Computed values

## NiTi2Te4 in C2/m
r²SCAN+rVV10 results
net magnetic moment: 0.01 μB per formula unit

## copper molybdate in P4/nbm, #125
DFT (LDA) results
net magnetic moment: 0.00 μB per formula unit

## BiAu2AgO in P21/c, #14
r²SCAN+rVV10 results
net magnetic moment: 0.00 μB per formula unit

## C14 TiZn2 in P63/mmc
DFT (LDA) results
net magnetic moment: 1.00 μB per formula unit

## Zr5CN4 in R-3m, #166
DFT (PBEsol) results
net magnetic moment: 0.00 μB per formula unit

## InCu5O4 in P2/c, #13
r²SCAN+rVV10 results
net magnetic moment: 0.00 μB per formula unit

## Ru4SiPd in P-6m2
WC results
remark: another spin order may be lower
net magnetic moment: 1.54 μB per formula unit

## K3BAs2 in C2/c, #15
DFT (r2SCAN) results
net magnetic moment: 0.00 μB per formula unit

## ZnRu2Sc in Fm-3m, #225
DFT (PBEsol) results
net magnetic moment: 0.00 μB per formula unit

## PdMgK2F6 in C2/m, #12
rev-vdW-DF2 results
net magnetic moment: 0.00 μB per formula unit

## SnCa4As4 in Cc, #9
DFT (r2SCAN) results
net magnetic moment: 0.00 μB per formula unit

## PtPdMg4 in I422, #97
DFT (r2SCAN) results
net magnetic moment: 0.00 μB per formula unit

## InC2N3 in Pm, #6
optB86b-vdW results
net magnetic moment: 0.00 μB per formula unit

## AlGa4Fe in I4/mcm, #140
DFT (r2SCAN) results
net magnetic moment: 1.67 μB per formula unit

## vanadium diselenide in R3m, #160
r²SCAN+rVV10 results
net magnetic moment: 0.00 μB per formula unit

## Al4Pt2Ti in R-3m, #166
PBEsol+SOC results
remark: other calculations of this phase find no net moment
net magnetic moment: 0.70 μB per formula unit

## 2H-chromium disulfide in P63/mmc, #194
HSE06+D3 results
net magnetic moment: 0.00 μB per formula unit

## PdCrAs in P-62m, #189
DFT (r2SCAN) results
net magnetic moment: 3.17 μB per formula unit

## CdIn2CrCl6 in I4/m
r²SCAN+U+rVV10 results
net magnetic moment: 4.0 μB per formula unit

## Al3TiZr5 in P63/mcm, #193
DFT (r2SCAN) results
net magnetic moment: 0.00 μB per formula unit

## Y3O4 in C2/m, #12
r²SCAN+rVV10 results
net magnetic moment: 0.00 μB per formula unit

## InHg4SbSe4 in R3m, #160
r²SCAN+rVV10 results
net magnetic moment: 0.00 μB per formula unit

## Ta3S4 in P3m1, #156
r²SCAN+rVV10 results
net magnetic moment: 0.00 μB per formula unit

## Re2Ca2LiCsO10 in P4/nmm, #129
DFT (r2SCAN) results
net magnetic moment: 0.00 μB per formula unit